[r²SCAN shifted to the HSE06 gap] LaCeS2F2 (P4mm): ordinary index n_o at 589 nm (E ⊥ c) = 2.37, n (E ∥ c, λ = 589 nm) = 2.14
[r²SCAN shifted to the HSE06 gap] SrPa2PuO8 (I-4m2): ordinary index n_o at 589 nm (E ⊥ c) = 2.25, n (E ∥ c, λ = 589 nm) = 2.24
[r²SCAN shifted to the HSE06 gap] KAtF2 (R-3m): ordinary index n_o at 589 nm (E ⊥ c) = 1.62, n (E ∥ c, λ = 589 nm) = 1.80
[r²SCAN shifted to the HSE06 gap] BiInV2O8 (P-3m1): ordinary index n_o at 589 nm (E ⊥ c) = 2.11, n (E ∥ c, λ = 589 nm) = 2.19
[r²SCAN+rVV10 shifted to the HSE06 gap] RbKSnSe2S (P-1): refractive index at 589 nm in a direction 11° from the a axis = 2.05, refractive index at 589 nm at 31° to the c axis = 2.20, RI at 589 nm (vibration direction 33° from b) = 2.27
[r²SCAN shifted to the HSE06 gap] Cs2MoC2O4S5 (Pna21): RI at 589 nm (along a) = 2.15, refractive index for 589 nm light polarised parallel to the b-axis = 2.06, n (E ∥ c, λ = 589 nm) = 2.15
[r²SCAN+U shifted to the HSE06 gap] LiFePO4 (LFP) (Pnma): RI at 589 nm (along a) = 1.68, refractive index for 589 nm light polarised parallel to the b-axis = 1.74, n (E ∥ c, λ = 589 nm) = 1.75 [experiment: refractive index = 1.7 (triphylite, at 589 nm, middle principal value), refractive index = 1.696 (triphylite, at 589 nm, least principal value)]
[r²SCAN+rVV10 shifted to the HSE06 gap] SrLaAgTe2S (Cmcm): RI at 589 nm (along a) = 3.21, refractive index for 589 nm light polarised parallel to the b-axis = 3.32, n (E ∥ c, λ = 589 nm) = 3.02
[r²SCAN+rVV10 shifted to the HSE06 gap] PtB2S4O16 (P-1): refractive index at 589 nm in a direction 38° from the a axis = 1.64, RI at 589 nm (vibration direction 5° from b) = 1.66, refractive index at 589 nm at 32° to the c axis = 1.69
[r²SCAN shifted to the HSE06 gap] PbGdF5 (C2/c): refractive index at 589 nm in a direction 40° from the a axis = 1.73, refractive index for 589 nm light polarised parallel to the b-axis = 1.74, refractive index at 589 nm at 43° to the c axis = 1.75
[r²SCAN+rVV10 shifted to the HSE06 gap] RbTb2Ag3Te5 (Cmcm): RI at 589 nm (along a) = 3.63, refractive index for 589 nm light polarised parallel to the b-axis = 3.44, n (E ∥ c, λ = 589 nm) = 3.72
[r²SCAN shifted to the HSE06 gap + SOC] PbGa2S4 (Fddd): RI at 589 nm (along a) = 2.77, refractive index for 589 nm light polarised parallel to the b-axis = 2.89, n (E ∥ c, λ = 589 nm) = 2.79
[r²SCAN+rVV10 shifted to the HSE06 gap] Na2MnHf2Te6 (C2/m): RI at 589 nm (along a) = 3.04, refractive index for 589 nm light polarised parallel to the b-axis = 3.31, n(589 nm, E ⊥ ab) = 3.37
[r²SCAN+rVV10 shifted to the HSE06 gap] CeAg2CuCl8 (P-1): refractive index at 589 nm in a direction 45° from the a axis = 1.99, refractive index at 589 nm at 23° to the c axis = 2.21, RI at 589 nm (vibration direction 48° from b) = 2.93
[r²SCAN shifted to the HSE06 gap] Na6ZnO4 (P63mc): ordinary index n_o at 589 nm (E ⊥ c) = 1.75, n (E ∥ c, λ = 589 nm) = 1.73
[r²SCAN+U shifted to the HSE06 gap] CuV5O12 (C2): refractive index at 589 nm at 6° to the c axis = 2.48, refractive index for 589 nm light polarised parallel to the b-axis = 2.75, refractive index at 589 nm nearly normal to the bc plane = 2.94
[r²SCAN shifted to the HSE06 gap] Na2PbUO6 (R3): ordinary index n_o at 589 nm (E ⊥ c) = 2.25, n (E ∥ c, λ = 589 nm) = 2.24
[r²SCAN shifted to the HSE06 gap] Rb2ZnPd2O6 (C2/m): n(589 nm, E ⊥ ab) = 2.15, RI at 589 nm (along a) = 2.57, refractive index for 589 nm light polarised parallel to the b-axis = 2.57
[r²SCAN+rVV10 shifted to the HSE06 gap] C6H7N5O4S (P-1): refractive index at 589 nm nearly normal to the bc plane = 1.51, RI at 589 nm (vibration direction 44° from b) = 1.81, refractive index at 589 nm at 31° to the c axis = 1.94
[r²SCAN+rVV10 shifted to the HSE06 gap] PdSe2O5 (C2/c): refractive index at 589 nm in a direction 7° from the a axis = 2.10, refractive index for 589 nm light polarised parallel to the b-axis = 2.13, n (λ = 589 nm, E nearly ⊥ ab) = 2.14
[r²SCAN+rVV10 shifted to the HSE06 gap] Cs2Th(SH)2S2 (P-1): n (λ = 589 nm, E nearly ⊥ ab) = 2.00, RI at 589 nm (vibration direction 7° from b) = 2.04, refractive index at 589 nm in a direction 5° from the a axis = 2.17
[r²SCAN+rVV10 shifted to the HSE06 gap] C5H2Br2S3 (P21/c): refractive index at 589 nm at 6° to the c axis = 1.90, refractive index for 589 nm light polarised parallel to the b-axis = 2.01, refractive index at 589 nm nearly normal to the bc plane = 2.18
[r²SCAN shifted to the HSE06 gap] KLuS2 (R-3m): ordinary index n_o at 589 nm (E ⊥ c) = 2.28, n (E ∥ c, λ = 589 nm) = 2.16
[r²SCAN shifted to the HSE06 gap] Li7TaO6 (R3): ordinary index n_o at 589 nm (E ⊥ c) = 1.81, n (E ∥ c, λ = 589 nm) = 1.84
[r²SCAN+rVV10 shifted to the HSE06 gap] Sn4GeTe4Se (R3m): ordinary index n_o at 589 nm (E ⊥ c) = 5.15, n (E ∥ c, λ = 589 nm) = 5.87
[r²SCAN shifted to the HSE06 gap] Ba2ScAlO5 (Cm): refractive index at 589 nm in a direction 6° from the a axis = 1.92, refractive index for 589 nm light polarised parallel to the b-axis = 1.93, n (λ = 589 nm, E nearly ⊥ ab) = 1.94
[r²SCAN] IrAlO4 (I41md): index of refraction n for 589 nm light = 2.247, index of refraction n for 193 nm light = 2.433
[r²SCAN shifted to the HSE06 gap] CaCuScTe2Se (Cmcm): RI at 589 nm (along a) = 3.55, refractive index for 589 nm light polarised parallel to the b-axis = 3.58, n (E ∥ c, λ = 589 nm) = 3.68
[r²SCAN shifted to the HSE06 gap] La4Al6O15 (C2/c): refractive index for 589 nm light polarised parallel to the b-axis = 1.81, refractive index at 589 nm in a direction 27° from the a axis = 1.82, refractive index at 589 nm at 31° to the c axis = 1.83
[r²SCAN shifted to the HSE06 gap] Ra2Cd(PO4)(P2O7) (Imm2): RI at 589 nm (along a) = 1.32, refractive index for 589 nm light polarised parallel to the b-axis = 1.67, n (E ∥ c, λ = 589 nm) = 1.39
[r²SCAN+U+rVV10 shifted to the HSE06 gap] V3OI7 (P3m1): ordinary index n_o at 589 nm (E ⊥ c) = 2.10, n (E ∥ c, λ = 589 nm) = 2.43
[r²SCAN+U shifted to the HSE06 gap] Sr5La3Mn4W4O24 (P1): RI at 589 nm (vibration direction 20° from b) = 2.16, refractive index at 589 nm in a direction 20° from the a axis = 2.27, n (λ = 589 nm, E nearly ⊥ ab) = 2.34